Calculated properties

Formula  Method  Remark  Cahill-Pohl minimum thermal conductivity at 300 K [W/(m K)]  Cahill-Pohl minimum thermal conductivity at high temperature [W/(m K)]  Longitudinal speed of sound [km/s]  Transverse speed of sound [km/s]
melt-quenched amorphous Si₀.₅₅P₀.₃K₀.₁₅O₁.₉₃  r2SCAN+rVV10  a learned potential made the glass; the cells have voids  0.85  0.94  4.70  2.78
melt-quenched amorphous hafnium zirconium yttrium silicon oxynitride (Hf₀.₅₄Zr₀.₂Y₀.₁₅Si₀.₁₁O₁.₀₆₅N₀.₅₇₃)  r2SCAN+rVV10  a learned potential made the glass  0.96  1.1  5.25  2.74
amorphous Ga30Ge30W20Zn20 oxide  r2SCAN+rVV10  a learned potential made the glass  0.76  0.82  4.08  2.22
amorphous Al63Sr21K16 oxide  r2SCAN+rVV10  a learned potential made the glass  0.98  1.1  5.72  3.13
melt-quenched amorphous Si₀.₅Ba₀.₂₅P₀.₂₅O₁.₈₈  r2SCAN+rVV10  a learned potential made the glass  0.76  0.81  4.23  2.35
melt-quenched amorphous silicon aluminum oxynitride (Si₀.₇₅Al₀.₂₅O₀.₇₃₂N₀.₇₆₂)  r2SCAN+rVV10  a learned potential made the glass  1.5  2.0  8.63  4.94
amorphous Ca36B35Al29 oxide  r2SCAN+rVV10  a learned potential made the glass  1.1  1.2  5.75  3.12
melt-quenched amorphous Ge₀.₃₉Sb₀.₂₈Se₀.₂Te₀.₁₃  r2SCAN+rVV10  a learned potential made the glass; its conductivities tend to be high  0.34  0.34  2.77  1.55